Simulation summary

At the HSE06 level, Pd$_{2}$AuSn [Fm$\bar{3}$m] shows a unit cell volume of 268.3 Å³ and a number of formula units Z of 4.
At the PBEsol level, magnesium thioindate [I$\bar{4}$] shows a unit cell volume of 347.2 Å³ and a number of formula units Z of 2.
According to AM05, C$_{5}$Sn$_{3}$ [R3m] has a unit cell volume (hexagonal axes, Z = 3) of 335.0 Å³.
At the PET-OMAD-S (machine-learned potential) level, InGaAlSb$_{3}$ [P3m1] shows a unit cell volume of 367.9 Å³, a number of formula units Z of 2 and a volume per atom of 30.66 Å³.
According to PBEsol, YZn$_{4}$In [Cmmm] has a unit cell volume (12 atoms) of 213.9 Å³.
According to CHGNet 0.3.0 (machine-learned potential), Heusler Ni$_{2}$MnSn [Fm$\bar{3}$m] has a unit cell volume (16 atoms) of 219.9 Å³.
According to PBEsol, PtPdGe$_{2}$ [P2$_{1}$/m] has a unit cell volume of 128.1 Å³, a number of formula units Z of 2 and a volume per atom of 16.02 Å³.
According to PBE+U, FeNiV$_{2}$O$_{8}$ [C2/m] has a unit cell volume (48 atoms) of 573.1 Å³.
At the PBEsol level, MoSi2-type Au$_{2}$Al shows a unit cell volume (Z = 2) of 96.79 Å³.
At the r2SCAN level, Sr$_{2}$Pt$_{2}$Pd$_{2}$P$_{3}$ [I$\bar{4}$m2] shows a unit cell volume (Z = 2) of 340.6 Å³.
At the GAM level, Zr$_{2}$Pt$_{6}$B [Fm$\bar{3}$m] shows a unit cell volume (Z = 4) of 573.8 Å³.
According to PBEsol, ScPdAs [Pnma] has a unit cell volume (12 atoms) of 199.1 Å³.
According to PBEsol, TiPd$_{2}$NiGe$_{2}$ [P$\bar{4}$m2] has a unit cell volume (Z = 1) of 88.91 Å³.
According to r2SCAN, RbC$_{9}$ [P6/mmm] has a unit cell volume (40 atoms) of 551.2 Å³.
At the PBEsol level, BaPtSn [P2$_{1}$3] shows a unit cell volume of 354.7 Å³ and a number of formula units Z of 4.
At the GFN1-xTB (tight binding) level, NbWS$_{2}$Se$_{2}$ [P3m1] shows a unit cell volume (6 atoms) of 104.0 Å³ and a volume per atom of 17.33 Å³.